DFT results

With SevenNet-l3i5 (machine-learned potential), we obtain for Sc5Co4Cu (P4/mmm) a conventional cell volume (Z = 1) of 156.7 Å³.
With PET-OMat-S (machine-learned potential), we obtain for ZrPd5 (F-43m) a volume of the conventional unit cell of 398.7 Å³ and a number of atoms in the cell of 24.
Calculations on PdPt3 (I4/mmm) with DFT (r2SCAN) yield a unit cell volume (Z = 2) of 121.5 Å³.
Calculations on CaAg2S2 (P-3m1) with hybrid DFT (HSE06) yield a cell volume of 104.5 Å³ and a number of formula units Z of 1.
With PET-OMat-S (machine-learned potential), we obtain for Co2IrNiAs2 (P-62m) a cell volume (18 atoms) of 236.1 Å³.
With r2SCAN+rVV10, we obtain for CsRb2BN2 (I4/mmm) a unit-cell volume (12 atoms) of 272.5 Å³.
Calculations on AlNi2Cu5 (C2/m) with EAM (force field) yield a volume of the conventional unit cell (16 atoms) of 194.2 Å³.
With r2SCAN+rVV10, we obtain for CdMg4O5 (I-4m2) a cell volume V of 251.3 Å³, a number of formula units Z of 2 and a volume per atom of 12.56 Å³.
Calculations on LuTlSe2 (R-3m) with DFT-PBEsol yield a cell volume (hexagonal axes, 12 atoms) of 321.3 Å³.
Calculations on NiPd (P-3m1) with LAK yield a unit cell volume of 56.03 Å³ and a number of formula units Z of 2.
Calculations on Cd3Zn2Se4Te (R3m) with DFT (r2SCAN) yield a cell volume V (hexagonal axes) of 825.7 Å³, a number of formula units Z of 3 and a volume per atom of 27.52 Å³.
Calculations on rock-salt VC with DFT-PBEsol yield a unit cell volume of 70.41 Å³ and a number of formula units Z of 4.
Calculations on TiTa5NiPt (Pmm2) with hybrid DFT (HSE06) yield a conventional cell volume of 131.8 Å³, a number of formula units Z of 1 and a volume per atom of 16.47 Å³.
With PET-MAD-S 1.6 (machine-learned potential), we obtain for CaMgTaN3 (C2) a unit cell volume of 335.4 Å³ and a number of atoms in the cell of 24.
With vdW-DF, we obtain for SrTl (Pm-3m) a volume of the unit cell of 73.06 Å³ and a number of formula units Z of 1.
Calculations on L1₁-ordered CuPt with DFT-PBE yield a unit cell volume (hexagonal axes, 6 atoms) of 84.02 Å³.